DFT results

KTaSiS5 in P-1 by r2SCAN meta-GGA -> r2SCAN Eg w/o SOC 1.16 eV
hexagonal titanium monoantimonide in P6_3/mmc by r2SCAN meta-GGA -> color coordinate L* 74, CIELAB red-green coordinate a* 0.00, CIE b* -2, chroma (C*ab) 2
tetragonal FePd2 in I4/mmm by r2SCAN meta-GGA -> color coordinate L* 84, CIELAB red-green coordinate a* 1, CIE b* 4, chroma (C*ab) 4
B2 WMo, +2% (001) biaxial strain, out-of-plane dimension fixed by r2SCAN meta-GGA -> density of states within about 0.2 eV of the Fermi energy 0.488 states/eV per atom, mean Fermi velocity ⟨vF⟩ 6.210 10⁵ m/s, energy difference ΔE with respect to the unstrained lattice 25.67 meV per atom, average in-plane normal stress (+ tensile, − compressive) 12.79 GPa
tetragonal MgTi4Ir5 in P4/mmm by r2SCAN meta-GGA -> DOS at the Fermi level 0.58 per eV per atom
orthorhombic FrNiCoF6 in Imma, at 300 kelvin by r2SCAN+U -> grain-interior phonon thermal conductivity parallel to a at 100 nm grain size 1.4 W/m-K, lattice thermal conductivity κL of an individual 100 nm crystallite along the b axis 1.5 W/m-K, intragranular κ_lat along the c axis (grain size 100 nm) 1.4 W/m-K
rhombohedral Fe3Pt in R-3m by r2SCAN with spin–orbit coupling -> orbital magnetic moment of platinum with spins along c 0.105 Bohr magnetons
WTiRuNi in Pmmm by SCAN -> density of states within about 0.2 eV of the Fermi energy 0.832 states/eV per atom, mean Fermi velocity ⟨vF⟩ 4.497 10⁵ m/s
tetragonal BaRhZnGa2 in P4/mmm by r2SCAN meta-GGA (remark: metallic, and in good metals electrons carry most of the heat) -> bulk modulus divided by modulus of rigidity 1.84, longitudinal speed of sound 4.43 km/s, shear-wave speed cs 2.48 km/s, vm 2.76 km/s, θD 291 K, lower limit of lattice thermal conductivity 0.65 W/m-K
tetragonal Sr3Y2O6 in I4/mmm by r2SCAN meta-GGA -> electron mass m* in the basal (ab) plane 0.41 mₑ, effective mass of electrons along the crystallographic c axis 0.46 mₑ
tetragonal LiCd2GaSe4 in I-4 by PET-OMat-S (machine-learned potential) -> elastic stiffness constant C44 21.54 GPa, VRH Poisson's ratio 0.313, longitudinal sound speed in the polycrystalline material 3.595 km/s, polycrystalline shear wave velocity 1.874 km/s, Debye temperature from elastic constants 208.8 K
tetragonal CoTiTaO6 in P4_2nm by r2SCAN+U -> n(Co 3d) per atom summed over filled states 7.1, band center ε_3d − E_VBM of occupied Co states -2.32 eV, n(Ti 3d) per atom summed over filled states 1.8, band center ε_3d − E_VBM of occupied Ti states -3.69 eV, n(Ta 5d) per atom summed over filled states 2.3, band center ε_5d − E_VBM of occupied Ta states -4.27 eV
tetragonal Sc3FeZn2 in P4/mmm by r2SCAN meta-GGA -> DOS at the Fermi level 0.89 per eV per atom
CaLa2Se4 in I-42d by HSEsol -> volume per atom 25 Å³/atom
monoclinic Cs2WO2S2 in C2/c, -2.25% equibiaxial strain in (001) by DFT (PBEsol) -> energy difference ΔE with respect to the unstrained lattice 2.631 meV per atom, average in-plane normal stress (+ tensile, − compressive) -0.690 GPa
trigonal CsLiRuF6 in P312 by r2SCAN meta-GGA -> asymptotic Curie temperature 0.55 K